Al0.375Ga0.625N/In0.25Al0.75N, pseudomorphic on GaN(0001) was studied in HSE06 with spin–orbit coupling, where its calculated bandgap of the first layer equals 3.88 eV and its calculated bandgap of the second layer equals 3.57 eV.
KNbO3/BaTiO3, pseudomorphic on SrTiO3(001) was studied in a dielectric-dependent hybrid with spin–orbit coupling, where its calculated bandgap of the first layer equals 2.98 eV and its calculated bandgap of the second layer equals 3.20 eV.